First-principles data

We ran r2SCAN meta-GGA on CoGa2Se4 (space group I-4) (at 300 K) and found that its median free path ℓ of the phonons that carry heat is 110 nm, its median group velocity of heat-carrying phonons is 2.1 km s⁻¹ and its median lifetime of heat-carrying phonons is 52 ps.
When Al1 Cr3 Mg2 S8 (space group #166) (absolute temperature 600 K) is calculated with r2SCAN meta-GGA, the median free path ℓ of the phonons that carry heat is 61 nm, the median group velocity of heat-carrying phonons is 3.6 km s⁻¹ and the median lifetime of heat-carrying phonons is 13 ps.
When PbLa3VO8 (space group Cmcm) (at 600 K) is calculated with r2SCAN meta-GGA, the median free path ℓ of the phonons that carry heat is 5.6 nm, the median group velocity of heat-carrying phonons is 2.1 km s⁻¹ and the median lifetime of heat-carrying phonons is 2.9 ps.
We ran r2SCAN meta-GGA on alpha-Ga4GeO8 (absolute temperature 300 K) and found that its median free path ℓ of the phonons that carry heat is 56 nm, its median group velocity of heat-carrying phonons is 3.6 km s⁻¹ and its median lifetime of heat-carrying phonons is 14 ps.
We ran r²SCAN+U on Ni1 O6 Rh1 Te1 (space group #102) (absolute temperature 600 K) and found that its median free path ℓ of the phonons that carry heat is 36 nm, its median group velocity of heat-carrying phonons is 3.8 km s⁻¹ and its median lifetime of heat-carrying phonons is 8.5 ps.
When B2 RhIn (absolute temperature 600 K) is calculated with r2SCAN meta-GGA, the median free path ℓ of the phonons that carry heat is 4.6 nm, the median group velocity of heat-carrying phonons is 2.0 km s⁻¹ and the median lifetime of heat-carrying phonons is 2.2 ps.
When Ag2MnP2S6 (space group C2/c) (at 300 K) is calculated with r²SCAN+rVV10, the median free path ℓ of the phonons that carry heat is 23 nm, the median group velocity of heat-carrying phonons is 2.0 km s⁻¹ and the median lifetime of heat-carrying phonons is 11 ps.
We ran r2SCAN meta-GGA on Ga1 Mg1 N1 O1 (space group #29) (absolute temperature 300 K) and found that its median free path ℓ of the phonons that carry heat is 180 nm, its median group velocity of heat-carrying phonons is 3.7 km s⁻¹ and its median lifetime of heat-carrying phonons is 42 ps.
We ran r2SCAN meta-GGA on KBaPO4 (space group Pnma) (at 300 K) and found that its median free path ℓ of the phonons that carry heat is 8.2 nm, its median group velocity of heat-carrying phonons is 2.4 km s⁻¹ and its median lifetime of heat-carrying phonons is 3.4 ps.
When Sr2Ca2BiSbO (space group I4mm) (at 300 K) is calculated with r²SCAN+rVV10, the median free path ℓ of the phonons that carry heat is 38 nm, the median group velocity of heat-carrying phonons is 2.3 km s⁻¹ and the median lifetime of heat-carrying phonons is 16 ps.
When beta-MnO2 (space group P42/mnm) (at 300 K) is calculated with r²SCAN+U, the median free path ℓ of the phonons that carry heat is 74 nm, the median group velocity of heat-carrying phonons is 4.9 km s⁻¹ and the median lifetime of heat-carrying phonons is 14 ps.
When In1 Mn1 Se3 Y1 (space group #11) (absolute temperature 300 K) is calculated with r²SCAN+rVV10, the median free path ℓ of the phonons that carry heat is 4.3 nm, the median group velocity of heat-carrying phonons is 1.4 km s⁻¹ and the median lifetime of heat-carrying phonons is 4.6 ps.
When buckhornite (Pb2BiAuTe2S3) (absolute temperature 300 K) is calculated with r²SCAN+rVV10, the median free path ℓ of the phonons that carry heat is 5.9 nm, the median group velocity of heat-carrying phonons is 1.5 km s⁻¹ and the median lifetime of heat-carrying phonons is 4.6 ps.
We ran r²SCAN+rVV10 on In2 Se5 (space group #87) (absolute temperature 300 K) and found that its median free path ℓ of the phonons that carry heat is 44 nm, its median group velocity of heat-carrying phonons is 1.7 km s⁻¹ and its median lifetime of heat-carrying phonons is 22 ps.
When Cu2TiSe3 (space group C2/m) (at 300 K) is calculated with r2SCAN meta-GGA, the median free path ℓ of the phonons that carry heat is 51 nm, the median group velocity of heat-carrying phonons is 2.1 km s⁻¹ and the median lifetime of heat-carrying phonons is 21 ps.
We ran r2SCAN meta-GGA on B-Ta2O5 (space group C2/c) (at 300 K) and found that its median free path ℓ of the phonons that carry heat is 45 nm, its median group velocity of heat-carrying phonons is 2.6 km s⁻¹ and its median lifetime of heat-carrying phonons is 15 ps.